DFT results

Y2Ge2O7 (P43212) / HSE06 / computed bandgap energy 5.83 eV
lithium titanium cobalt germanide (LiTiCoGe) (F-43m) / HSE06 / computed bandgap energy 1.85 eV
CaLaPd2Ga2 (P-3m1) / r2SCAN / mean atomic volume 22.0 Å³ per atom
ordered In0.25Ga0.75N (P3m1), N vacancy, Wyckoff position 1b at (1/3, 2/3, 0.92) / DD-RSH-CAM (remark: further charges may be stable) / (+/0) defect level above the top of the valence band 2.07 eV / (+/0) defect level below the bottom of the conduction band 0.02 eV